{"formula": "TiBi", "sg": "P2_13, No. 198", "xc": "HSE06", "unit-cell volume (Z = 4) [Å³]": 168.9}
{"formula": "V6AlSiC4", "sg": "P-6m2, No. 187", "xc": "PET-OMat-S (machine-learned potential)", "unit-cell volume [Å³]": 130.0, "number of atoms in the cell": 12}
{"formula": "BaCN2", "sg": "C2/m", "xc": "BEEF-vdW", "unit cell volume [Å³]": 167.9, "number of formula units Z": 2}
{"formula": "Li2CdSi", "sg": "F-43m, No. 216", "xc": "PET-OMAD-S (machine-learned potential)", "cell volume (16 atoms) [Å³]": 250.0}
{"formula": "RbAg2AuSe2", "sg": "C2/m, No. 12", "xc": "PBEsol", "volume of the conventional unit cell (Z = 2) [Å³]": 350.5}
{"formula": "CoNi3Si8", "sg": "P4/mmm", "xc": "PBE", "cell volume V (12 atoms) [Å³]": 158.4}
{"formula": "Bi2O2(SO4)", "sg": "C2/c", "xc": "r2SCAN", "unit-cell volume (Z = 4) [Å³]": 471.6}
{"formula": "Ti2Cd", "sg": "P6_3/mmc, No. 194", "xc": "HSE06", "unit cell volume (6 atoms) [Å³]": 110.7}